compound; symmetry; method; remark; result
Ni3Tl2S2; R-3m; r²SCAN+rVV10; -; "unit cell volume (hexagonal axes) 353.6 Å³; number of formula units Z 3"
CuMnCl₄; Cmmm, no. 65; PET-OMat-S (machine-learned potential); doubtful: it relaxed to a cell whose proportions differ from the given one's by over 8%; "unit-cell volume 284.4 Å³; number of atoms in the cell 12; volume per atom 23.70 Å³"
NaLuAs2O7; C2; SevenNet-l3i5 (machine-learned potential); -; "conventional cell volume 317.8 Å³; number of formula units Z 2"
NbCo; Pmma, no. 51; rVV10; -; "conventional cell volume 57.75 Å³; number of formula units Z 2"
SrCa3Ni; Pnma; DFT-r2SCAN; -; conventional cell volume (20 atoms) 748.6 Å³
half-Heusler NiCrSb; -; DFT-PBEsol; -; "unit cell volume (12 atoms) 194.6 Å³; volume per atom 16.21 Å³"
Sn (tin); Ia3̄, no. 206; GFN1-xTB (tight binding); -; "conventional cell volume 479.6 Å³; number of atoms in the cell 16; volume per atom 29.97 Å³"
UCuSb₂; P4/nmm, no. 129; DFT (LDA); -; "unit-cell volume 167.0 Å³; number of formula units Z 2"